First-principles data

r2SCAN with HSE06 band edges run on cubic aluminum arsenide, antisite aluminum on the arsenic sublattice finished: transition level above valence band (+2/+1) = 0.20 eV, transition level below conduction band (+2/+1) = 1.90 eV, transition level above valence band (+1/0) = 0.71 eV, transition level below conduction band (+1/0) = 1.38 eV, transition level above valence band (0/-1) = 1.07 eV, transition level below conduction band (0/-1) = 1.02 eV
hybrid DFT (HSE06) run on SnPt2S6 (C2/m), tin vacancy (remark: further charges may be stable) finished: transition level above valence band (+1/0) = 0.18 eV, transition level below conduction band (+1/0) = 1.75 eV, transition level above valence band (0/-2) = 1.62 eV, transition level below conduction band (0/-2) = 0.31 eV
hybrid DFT (HSE06) run on HZO (Pc), gallium replacing hafnium paired with the oxygen vacancy, alloy in an ordered configuration finished: transition level above valence band (-2/-3) = 5.16 eV, transition level below conduction band (-2/-3) = 0.42 eV
hybrid DFT (HSE06) run on SiNO glass (atomic ratio Si:N:O = 40:40:20), platinum replacing silicon, arithmetic mean over sites (remark: this method failed its lab check in oxides; a learned potential made the glass) finished: transition level above valence band (0/-1) = 1.71 eV, transition level below conduction band (0/-1) = 2.97 eV, transition level above valence band (-1/-2) = 2.60 eV, transition level below conduction band (-1/-2) = 2.09 eV
r2SCAN with HSE06 band edges run on rhodium diarsenide (P21/c), tin replacing arsenic, crystallographic site 4e, x/a = 0.34, y/b = 0.63, z/c = 0.13 finished: transition level above valence band (0/-1) = 0.01 eV, transition level below conduction band (0/-1) = 0.72 eV
hybrid DFT (HSE06) run on InGaZnO glass (atomic ratio In:Ga:Zn:O = 14.3:14.3:14.3:57.1), arsenic replacing indium, arithmetic mean over sites (remark: this method failed its lab check; a learned potential made the glass) finished: transition level above valence band (+1/0) = 1.39 eV, transition level below conduction band (+1/0) = 1.31 eV, transition level above valence band (+2/0) = 1.98 eV, transition level below conduction band (+2/0) = 0.71 eV
hybrid DFT (HSE06) run on AlTlSiO4 (Pnma), thallium vacancy (remark: further charges may be stable) finished: transition level above valence band (0/-1) = 0.82 eV, transition level below conduction band (0/-1) = 4.00 eV
hybrid DFT (HSE06) run on GeSiSe3 (C2/m), Al on Si's site (remark: further charges may be stable) finished: transition level above valence band (0/-1) = 0.11 eV, transition level below conduction band (0/-1) = 1.43 eV
hybrid DFT (HSE06) run on olivine magnesium orthogermanate, native oxygen interstitial finished: transition level above valence band (+2/+1) = 0.19 eV, transition level below conduction band (+2/+1) = 5.28 eV, transition level above valence band (+1/0) = 1.13 eV, transition level below conduction band (+1/0) = 4.35 eV, transition level above valence band (0/-2) = 3.82 eV, transition level below conduction band (0/-2) = 1.65 eV
hybrid DFT (HSE06) run on Sr6Y2Ga4O15 (C2), Y on Ga's site, site 4c at 0.01 0.51 0.23 (remark: further charges may be stable) finished: transition level above valence band (+2/0) = 1.05 eV, transition level below conduction band (+2/0) = 4.18 eV, transition level above valence band (0/-2) = 4.73 eV, transition level below conduction band (0/-2) = 0.50 eV
hybrid DFT (HSE06) run on Mo4Nd2TlLiO16 (C2/c), nitrogen replacing oxygen, frac. coords [0.15, 0.17, 0.04], Wyckoff symbol 8f (remark: further charges may be stable; 4f levels left out) finished: transition level above valence band (+3/+2) = 0.56 eV, transition level below conduction band (+3/+2) = 3.25 eV, transition level above valence band (+2/+1) = 0.69 eV, transition level below conduction band (+2/+1) = 3.12 eV, transition level above valence band (+1/-1) = 1.11 eV, transition level below conduction band (+1/-1) = 2.70 eV
hybrid DFT (HSE06) run on bixbyite In2O3 (Ia-3), Sr on In's site, site 8a at 0 0 0 finished: transition level above valence band (0/-1) = 0.63 eV, transition level below conduction band (0/-1) = 1.96 eV